1. CuAl2Se4(101) slab [I-42m], 19.1 Å slab: r2SCAN average nearest-neighbour interatomic distance 2.368 angstrom, film thickness measured between the outermost atomic centers 18.56 angstrom, min. internuclear distance 2.279 angstrom
2. Lu2Ta2O7(100) slab [Fd-3m], terminated by O over Lu2Ta2: r2SCAN electron work function 3.97 eV
3. Mg2ZrIn4Sn [I4/mmm]: r2SCAN imaginary part of the interband dielectric function at 3 eV 14, imaginary part of the interband dielectric function at 5 eV 4.3
4. In2VF4 [Pbam]: HSE06 largest unsigned sphere-projected magnetic moment among vanadium sites 2.25 Bohr magnetons